DFT results

When hexagonal Co3Ge2Sn (space group P6/mmm, no. 191) is calculated with r²SCAN, the plasma energy is 5.1 eV, the root mean square Fermi speed is 0.66 ×10⁶ m/s, the states of both spins at Fermi level is 0.32 per eV per atom, the electron phonon coupling lambda is 0.25, the transport electron phonon coupling is 0.21 and the phonon energy below which half of the transport coupling lies is 15 meV.

We ran r²SCAN on L12 LaSn3 (space group Pm-3m) and found that its plasma energy is 7.2 eV, its root mean square Fermi speed is 0.92 ×10⁶ m/s, its coupling weighted logarithmic mean phonon energy is 7.7 meV, its coupling weighted root mean square phonon energy is 9.2 meV, its lambda times mean square phonon energy is 94 meV² and its phonon energy below which half of lambda lies is 7.2 meV.

We ran r²SCAN on cubic InNb6Ru (space group Pm-3, no. 200) and found that its plasma energy is 3.5 eV, its root mean square Fermi speed is 0.33 ×10⁶ m/s, its coupling weighted logarithmic mean phonon energy is 18 meV, its coupling weighted root mean square phonon energy is 20 meV, its lambda times mean square phonon energy is 250 meV² and its phonon energy below which half of lambda lies is 17 meV.

When orthorhombic LaSn (space group Cmcm, no. 63) is calculated with r²SCAN, the plasma energy (a) is 1.5 eV, the plasma energy (b) is 2.4 eV and the plasma energy (c) is 4.1 eV.

When CrB-type PtTh is calculated with PBEsol+SOC, the plasma energy is 4.6 eV, the root mean square Fermi speed is 0.55 ×10⁶ m/s, the states of both spins at Fermi level is 0.66 per eV per atom, the electron phonon coupling lambda is 0.35, the transport electron phonon coupling is 0.34 and the phonon energy below which half of the transport coupling lies is 8.8 meV.

When cubic PdSb2 (palladium diantimonide) (space group Pa-3, no. 205) is calculated with PBEsol+SOC, the plasma energy is 2.8 eV, the root mean square Fermi speed is 0.48 ×10⁶ m/s, the coupling weighted logarithmic mean phonon energy is 11 meV, the coupling weighted root mean square phonon energy is 14 meV, the lambda times mean square phonon energy is 60 meV² and the phonon energy below which half of lambda lies is 12 meV.

We ran r²SCAN on orthorhombic CaIn2Pd (space group Cmcm, no. 63) and found that its plasma energy is 4.9 eV, its root mean square Fermi speed is 0.72 ×10⁶ m/s, its coupling weighted logarithmic mean phonon energy is 11 meV, its coupling weighted root mean square phonon energy is 13 meV, its lambda times mean square phonon energy is 54 meV² and its phonon energy below which half of lambda lies is 11 meV.

When BaPd2In3 (space group Cmcm) is calculated with r²SCAN, the plasma energy (a) is 3.8 eV, the plasma energy (b) is 3.6 eV and the plasma energy (c) is 3.4 eV.

When LaZnSn (space group P63/mmc) is calculated with r²SCAN, the plasma energy is 1.5 eV, the root mean square Fermi speed is 0.40 ×10⁶ m/s, the coupling weighted logarithmic mean phonon energy is 12 meV, the coupling weighted root mean square phonon energy is 14 meV, the lambda times mean square phonon energy is 21 meV² and the phonon energy below which half of lambda lies is 13 meV.

When Ti5As3 (space group Pnma) is calculated with GGA-PBEsol, the plasma energy is 1.6 eV, the root mean square Fermi speed is 0.15 ×10⁶ m/s, the states of both spins at Fermi level is 0.72 per eV per atom, the electron phonon coupling lambda is 0.61, the transport electron phonon coupling is 0.60 and the phonon energy below which half of the transport coupling lies is 18 meV.

When LaPtSn (space group P-62m) is calculated with PBEsol+SOC, the plasma energy (a) is 1.6 eV and the plasma energy (c) is 2.8 eV.

We ran r²SCAN on SrGe2 (space group P-3m1) and found that its plasma energy is 1.6 eV, its root mean square Fermi speed is 0.51 ×10⁶ m/s, its states of both spins at Fermi level is 0.09 per eV per atom, its electron phonon coupling lambda is 0.15, its transport electron phonon coupling is 0.13 and its phonon energy below which half of the transport coupling lies is 15 meV.

When orthorhombic Ca2Ni7P4 (space group Pmn2_1, no. 31) is calculated with GGA-PBEsol, the plasma energy is 1.9 eV, the root mean square Fermi speed is 0.18 ×10⁶ m/s, the coupling weighted logarithmic mean phonon energy is 21 meV, the coupling weighted root mean square phonon energy is 26 meV, the lambda times mean square phonon energy is 220 meV² and the phonon energy below which half of lambda lies is 20 meV.

When trigonal HfN3Y2 (space group P-3m1, no. 164) is calculated with r²SCAN, the plasma energy is 5.2 eV, the root mean square Fermi speed is 0.88 ×10⁶ m/s, the states of both spins at Fermi level is 0.18 per eV per atom, the electron phonon coupling lambda is 0.38, the transport electron phonon coupling is 0.45 and the phonon energy below which half of the transport coupling lies is 50 meV.

We ran r²SCAN on orthorhombic Ga3Ti2Zn (space group Cmmm, no. 65) and found that its plasma energy is 4.5 eV, its root mean square Fermi speed is 0.52 ×10⁶ m/s, its states of both spins at Fermi level is 0.42 per eV per atom, its electron phonon coupling lambda is 0.25, its transport electron phonon coupling is 0.27 and its phonon energy below which half of the transport coupling lies is 22 meV.

We ran r²SCAN on C15 LaMg2 (space group Fd-3m, no. 227) and found that its plasma energy is 3.4 eV, its root mean square Fermi speed is 0.42 ×10⁶ m/s, its states of both spins at Fermi level is 0.73 per eV per atom, its electron phonon coupling lambda is 0.55, its transport electron phonon coupling is 0.53 and its phonon energy below which half of the transport coupling lies is 7.3 meV.